First-principles data

* NaLiPaCl₆ (P3̄1c): r2SCAN+rVV10 Cl quadrupolar asymmetry parameter ηQ 0.74, Cl quadrupolar coupling constant CQ (absolute value) 6.97 MHz, highest zero-field quadrupole resonance frequency of the Cl nuclei 3.79 MHz
* KLiHfCl₆ (P3̄1c): r2SCAN+rVV10 Hf quadrupolar asymmetry parameter ηQ 0.00, Hf quadrupolar coupling constant CQ (absolute value) 84.4 MHz, highest zero-field quadrupole resonance frequency of the Hf nuclei 18.1 MHz, main component Vzz of the EFG tensor at Cl 6.21 ×10²¹ V/m², Cl quadrupolar asymmetry parameter ηQ 0.26, Cl quadrupolar coupling constant CQ (absolute value) 12.3 MHz
* NbCoNiB2 (I-4m2): r2SCAN Ni quadrupolar asymmetry parameter ηQ 0.00, Ni quadrupolar coupling constant CQ (absolute value) 7.04 MHz, highest zero-field quadrupole resonance frequency of the Ni nuclei 3.52 MHz, main component Vzz of the EFG tensor at B 0.16 ×10²¹ V/m², B quadrupolar asymmetry parameter ηQ 0.29, B quadrupolar coupling constant CQ (absolute value) 0.162 MHz
* Ti₄WIr (P3̄m1): r2SCAN W quadrupolar asymmetry parameter ηQ 0.00
* Cu₃MgTe₄ (P4̄3m): r2SCAN Te quadrupolar asymmetry parameter ηQ 0.00
* Ca₂IrPdSn₄ (Amm2): r2SCAN Pd quadrupolar asymmetry parameter ηQ 0.96, Pd quadrupolar coupling constant CQ (absolute value) 29.9 MHz, highest zero-field quadrupole resonance frequency of the Pd nuclei 7.98 MHz
* HfAu₄Zn₂ (R3̄m): r2SCAN Hf quadrupolar asymmetry parameter ηQ 0.00, main component Vzz of the EFG tensor at Zn 4.46 ×10²¹ V/m², Zn quadrupolar asymmetry parameter ηQ 0.00
* Ta2RuAu (I4/mmm): r2SCAN Ta quadrupolar asymmetry parameter ηQ 0.00, main component Vzz of the EFG tensor at Ru -5.20 ×10²¹ V/m², Ru quadrupolar asymmetry parameter ηQ 0.00
* Np(BH₄)₃ (Fm3̄c): r2SCAN H quadrupolar asymmetry parameter ηQ 0.22, H quadrupolar coupling constant CQ (absolute value) 0.117 MHz, highest zero-field quadrupole resonance frequency of the H nuclei 0.094 MHz
* KMgInBr₆ (P3̄1c): r2SCAN+rVV10 In quadrupolar asymmetry parameter ηQ 0.00, In quadrupolar coupling constant CQ (absolute value) 2.42 MHz, highest zero-field quadrupole resonance frequency of the In nuclei 0.404 MHz, main component Vzz of the EFG tensor at Br 21.1 ×10²¹ V/m², Br quadrupolar asymmetry parameter ηQ 0.84, Br quadrupolar coupling constant CQ (absolute value) 158 MHz
* Cu₃ZnTe₄ (P4̄3m): r2SCAN Te quadrupolar asymmetry parameter ηQ 0.00
* Zr₆IrBi₂ (P6̄2m): r2SCAN Bi quadrupolar asymmetry parameter ηQ 0.00
* MgZrN₂ (R3̄m): r2SCAN N quadrupolar asymmetry parameter ηQ 0.00, N quadrupolar coupling constant CQ (absolute value) 0.085 MHz, highest zero-field quadrupole resonance frequency of the N nuclei 0.064 MHz
* Hf₂Pt (I4/mmm): r2SCAN Hf quadrupolar asymmetry parameter ηQ 0.00
* WPd₂Pt (P4mm): r2SCAN W quadrupolar asymmetry parameter ηQ 0.00
* Ba₃Ag (P4/mmm): r2SCAN Ag quadrupolar asymmetry parameter ηQ 0.00